With PBE0, we obtain for chalcopyrite AgInSe2 [I-42d] a conventional cell volume of 451.5 Å³ and a number of atoms in the cell of 16.

With CHGNet 0.3.0 (machine-learned potential), we obtain for CuO [P4_2/mmc, No. 131] a conventional cell volume (Z = 2) of 44.46 Å³.

With r²SCAN, we obtain for Ti3AlC2 MAX phase a conventional cell volume (12 atoms) of 152.0 Å³ and a volume per atom of 12.67 Å³.

Calculations on C2F6 [C2/m, No. 12] with r²SCAN+rVV10 yield a conventional cell volume (Z = 2) of 183.7 Å³ and a volume per atom of 11.48 Å³.

Calculations on MgHgZn2Se4 [P-4m2, No. 115] with HSE06 yield a conventional cell volume of 203.6 Å³ and a number of atoms in the cell of 8.

Calculations on Ag2HfCl6 [P-31m, No. 162] with HSE06+D3 yield a conventional cell volume (Z = 1) of 236.4 Å³.

With r²SCAN, we obtain for Hf2ZrWNi2Si6 [Cm, No. 8] a conventional cell volume of 368.3 Å³ and a number of formula units Z of 2.

Calculations on AgInV2O6 [P4/mmm] with PET-OMat-S (machine-learned potential) yield a conventional cell volume of 114.9 Å³ and a number of formula units Z of 1.